Simulation summary

We ran DFT (r2SCAN) on HfRhGe (No. 189) and found that its ω_log (r2SCAN) is 10.7 meV, its intrinsic London penetration depth calculated with r²SCAN is 90 nm, its ξ_clean (r²SCAN) is 73 nm, its Fermi-surface variation of the superconducting energy gap Δ calculated with r2SCAN is 84 % and its twice the first moment of the Eliashberg function α²F(ω) in r2SCAN is 139 meV².
We ran DFT (r2SCAN) on SmRh3B2 (P6/mmm) and found that its ω_log (r2SCAN) is 14.0 meV, its intrinsic London penetration depth calculated with r²SCAN is 52 nm, its ξ_clean (r²SCAN) is 115 nm, its Fermi-surface variation of the superconducting energy gap Δ calculated with r2SCAN is 92 %, its twice the first moment of the Eliashberg function α²F(ω) in r2SCAN is 428 meV² and its thermodynamic critical field μ₀H_c(T = 0 K) is 43 mT.
When Hf3Tc2Zn (No. 164) is calculated with DFT (r2SCAN), the ω_log (r2SCAN) is 14.7 meV and the twice the first moment of the Eliashberg function α²F(ω) in r2SCAN is 73 meV².
We ran DFT (r2SCAN) on Li2IrN (Immm) and found that its ω_log (r2SCAN) is 13.6 meV, its intrinsic London penetration depth calculated with r²SCAN is 34 nm, its ξ_clean (r²SCAN) is 5513 nm, its Fermi-surface variation of the superconducting energy gap Δ calculated with r2SCAN is 238 % and its twice the first moment of the Eliashberg function α²F(ω) in r2SCAN is 540 meV².
When HfZrTc2 (No. 225) is calculated with DFT (r2SCAN), the ω_log (r2SCAN) is 17.6 meV, the intrinsic London penetration depth calculated with r²SCAN is 32 nm, the ξ_clean (r²SCAN) is 2554 nm, the twice the first moment of the Eliashberg function α²F(ω) in r2SCAN is 142 meV² and the clean-limit depairing current density is 4 MA/cm².
We ran DFT (r2SCAN) on LiPtBe2 (No. 225) and found that its ω_log (r2SCAN) is 20.2 meV, its intrinsic London penetration depth calculated with r²SCAN is 29 nm, its ξ_clean (r²SCAN) is 239 nm, its Fermi-surface variation of the superconducting energy gap Δ calculated with r2SCAN is 33 % and its twice the first moment of the Eliashberg function α²F(ω) in r2SCAN is 698 meV².
When ZnInGa3 (I4mm) is calculated with DFT (r2SCAN), the ω_log (r2SCAN) is 6.8 meV, the intrinsic London penetration depth calculated with r²SCAN is 36 nm, the ξ_clean (r²SCAN) is 190 nm, the Fermi-surface variation of the superconducting energy gap Δ calculated with r2SCAN is 58 % and the twice the first moment of the Eliashberg function α²F(ω) in r2SCAN is 104 meV².
When ScZrS2 (No. 194) is calculated with DFT (r2SCAN), the ω_log (r2SCAN) is 24.9 meV and the twice the first moment of the Eliashberg function α²F(ω) in r2SCAN is 246 meV².
We ran DFT (r2SCAN) on RuZn3 (No. 194) and found that its ω_log (r2SCAN) is 11.3 meV, its intrinsic London penetration depth calculated with r²SCAN is 50 nm, its ξ_clean (r²SCAN) is 965 nm and its electron–phonon coupling constant times mean square phonon energy is 90 meV².
When SrAgAu4 (No. 216) is calculated with DFT (r2SCAN), the ω_log (r2SCAN) is 6.3 meV, the intrinsic London penetration depth calculated with r²SCAN is 50 nm, the ξ_clean (r²SCAN) is 5687 nm and the twice the first moment of the Eliashberg function α²F(ω) in r2SCAN is 25 meV².
When PtCuBe2 (No. 139) is calculated with DFT (r2SCAN), the ω_log (r2SCAN) is 14.8 meV, the intrinsic London penetration depth calculated with r²SCAN is 33 nm, the ξ_clean (r²SCAN) is 458 nm, the Fermi-surface variation of the superconducting energy gap Δ calculated with r2SCAN is 46 % and the twice the first moment of the Eliashberg function α²F(ω) in r2SCAN is 412 meV².
We ran DFT (r2SCAN) on Li2PdP (No. 216) and found that its ω_log (r2SCAN) is 12.4 meV, its intrinsic London penetration depth calculated with r²SCAN is 46 nm, its ξ_clean (r²SCAN) is 77 nm, its Fermi-surface variation of the superconducting energy gap Δ calculated with r2SCAN is 30 % and its twice the first moment of the Eliashberg function α²F(ω) in r2SCAN is 346 meV².
When BaPtSb (No. 187) is calculated with DFT (r2SCAN), the ω_log (r2SCAN) is 7.5 meV, the intrinsic London penetration depth calculated with r²SCAN is 59 nm, the ξ_clean (r²SCAN) is 266 nm, the Fermi-surface variation of the superconducting energy gap Δ calculated with r2SCAN is 40 % and the twice the first moment of the Eliashberg function α²F(ω) in r2SCAN is 56 meV².
When ScMo3B4 (No. 25) is calculated with DFT (r2SCAN), the ω_log (r2SCAN) is 29.9 meV and the twice the first moment of the Eliashberg function α²F(ω) in r2SCAN is 605 meV².
When Ba2PtH6 (No. 225) is calculated with DFT (r2SCAN), the ω_log (r2SCAN) is 16.3 meV, the intrinsic London penetration depth calculated with r²SCAN is 142 nm, the ξ_clean (r²SCAN) is 1351 nm and the twice the first moment of the Eliashberg function α²F(ω) in r2SCAN is 3062 meV².